Computed values

Ca4AlP (P2/c) by r2SCAN → energy above the convex hull 84 meV/atom, cohesive energy per atom 3.14 eV/atom, density of states at the Fermi level 0.31 per eV per atom, unrenormalized Sommerfeld coefficient γ_0 4.32 mJ/(mol K²), calculated density 1.80 g/cm³
rhombohedral Ga₂YLaO₆ (R3, rhombohedral) by a learned potential, harmonic, at constant volume, on a structure that the potential relaxed and DFT didn't → harmonic heat capacity at 298 K by a learned potential 195 J/(mol K)
MgPd3As2 (C2/m) by r2SCAN → energy above the convex hull 63 meV/atom, cohesive energy per atom 3.75 eV/atom, density of states at the Fermi level 0.32 per eV per atom, unrenormalized Sommerfeld coefficient γ_0 4.50 mJ/(mol K²), calculated density 7.97 g/cm³
tetragonal Al₂Ir₂NiFeV₂ (P-4m2, tetragonal) by r2SCAN → energy above the convex hull 72 meV/atom, cohesive energy per atom 5.60 eV/atom, density of states at the Fermi level 0.68 per eV per atom, unrenormalized Sommerfeld coefficient γ_0 12.88 mJ/(mol K²), calculated density 10.44 g/cm³, spin-orbit-corrected formation energy per atom -0.582 eV/atom
cubic InLaB₁₂ (Fm-3m, cubic) by r2SCAN → energy above the convex hull 85 meV/atom, cohesive energy per atom 5.99 eV/atom, density of states at the Fermi level 0.07 per eV per atom, unrenormalized Sommerfeld coefficient γ_0 2.2 mJ/(mol K²), calculated density 4.30 g/cm³
tetragonal manganese aluminum (MnAl) (P4/mmm, tetragonal), under 5 GPa by PBEsol+DMFT → Sommerfeld coefficient γ 41.78 mJ/(mol K²)
stannite-type CdCu₂GeTe₄ by r²SCAN+rVV10 → constant-volume heat capacity at 50 K 88.0 J/(mol K), constant-volume heat capacity at 100 K 150.4 J/(mol K), constant-volume heat capacity at 200 K 184.8 J/(mol K), constant-volume heat capacity at 298 K 192.8 J/(mol K), constant-volume heat capacity at 600 K 197.6 J/(mol K), constant-volume heat capacity at 1000 K 199.2 J/(mol K)
monoclinic AgSbTe (C2/m, monoclinic) by r²SCAN+rVV10, harmonic → upper bound over lower bound of the lowest forbidden phonon frequency range (DFT-r2SCAN, 1 if there is none) 1.08, DFT-r2SCAN zero point energy 17.3 meV/atom, r²SCAN-calculated S_vib at 298 K 148.8 J/(mol K)